DFT results

B2 N1 P1 [No. 156] | PBE | unit cell volume (Z = 1) 35.39 Å³
Ba1 H1 Sn2 [No. 156] | r2SCAN+rVV10 | unit cell volume 109.2 Å³ | number of formula units Z 1
Cu1 Ga1 O6 Si2 [No. 155] | r2SCAN | unit cell volume (hexagonal axes, Z = 3) 251.6 Å³
In3 Ir1 La1 Mg1 [No. 63] | r2SCAN | unit cell volume 571.4 Å³ | number of atoms in the cell 24 | volume per atom 23.81 Å³
Cl6 Hf1 Mn1 [No. 148] | r2SCAN+U+rVV10 | unit cell volume (hexagonal axes, 24 atoms) 568.1 Å³
Cl1 Cs1 O3 [No. 160] | PET-OMat-S (machine-learned potential) | unit cell volume (hexagonal axes) 321.7 Å³ | number of atoms in the cell 15
NbZr2TiO8 [C222] | MACE-MPA-0 (machine-learned potential) | unit cell volume (Z = 2) 330.8 Å³
Al1 As1 In3 N3 [No. 8] | HSE06 | unit cell volume (Z = 2) 264.2 Å³
Sc2Cu2Ga3 [Cmcm] | r2SCAN | unit cell volume 466.2 Å³ | number of formula units Z 4 | volume per atom 16.65 Å³
half-Heusler MnCoSb | r2SCAN | unit cell volume (Z = 4) 199.7 Å³ | volume per atom 16.64 Å³
Sb1 Ta2 Ti1 [No. 131] | PBEsol | unit cell volume (Z = 2) 141.8 Å³
La1 Pt4 Sc2 Y1 [No. 123] | PBEsol | unit cell volume (Z = 1) 156.9 Å³